We ran r2SCAN on NaNiIO6 (P312) and found that its conventional cell volume (9 atoms) is 109.4 Å³.
When ferroelectric lithium metaniobate is calculated with PET-OMAD-S (machine-learned potential), the conventional cell volume (hexagonal axes, Z = 6) is 315.5 Å³.
We ran MACE-MPA-0 (machine-learned potential) on Hf3ZrTi2Ge3 (Amm2) and found that its conventional cell volume (18 atoms) is 328.2 Å³ and its volume per atom is 18.23 Å³.
We ran LDA on Pb3GeSn2 (Cm) and found that its conventional cell volume is 396.3 Å³ and its number of atoms in the cell is 12.
When GeTiO4 (Cmmm) is calculated with r2SCAN, the conventional cell volume (12 atoms) is 119.1 Å³ and the volume per atom is 9.926 Å³.
When Li2TaNbO6 (R3) is calculated with PBE, the conventional cell volume (hexagonal axes) is 324.6 Å³ and the number of atoms in the cell is 30.
We ran PET-OMATPES (a learned potential that was trained on r2SCAN), at its own relaxed structure and not DFT's on NaCl-type potassium hydride and found that its conventional cell volume (8 atoms) is 181.4 Å³.
When Sr6Mg2Sb2Te5 (P-3m1) is calculated with r2SCAN+rVV10, the conventional cell volume is 522.9 Å³, the number of atoms in the cell is 15 and the volume per atom is 34.86 Å³.
We ran r2SCAN on GdAu2Si2 (I4/mmm) and found that its conventional cell volume (Z = 2) is 185.4 Å³.
We ran HSE06 on BaCa7Cd2O10 (R-3m) and found that its conventional cell volume (hexagonal axes) is 854.4 Å³ and its number of formula units Z is 3.
When LuScFe4O8 (C2/m) is calculated with PET-OMat-S (machine-learned potential) (remark: not the ground state), the conventional cell volume (28 atoms) is 346.2 Å³.
When CsLiS2 (P3m1) is calculated with PBE, the conventional cell volume is 497.5 Å³ and the number of formula units Z is 4.
We ran HSE06 on Ni5BiIn9 (P31m) and found that its conventional cell volume (15 atoms) is 298.5 Å³.
When NiAgC4N4 (Cmcm) is calculated with r2SCAN+D3(BJ), the conventional cell volume is 639.7 Å³, the number of atoms in the cell is 40 and the volume per atom is 15.99 Å³.
We ran PBE on Mo6PtAl (Pm-3) and found that its conventional cell volume is 124.3 Å³, its number of formula units Z is 1 and its volume per atom is 15.54 Å³.
When FeNi5 (P-62m) is calculated with HSE06, the conventional cell volume (Z = 1) is 67.91 Å³.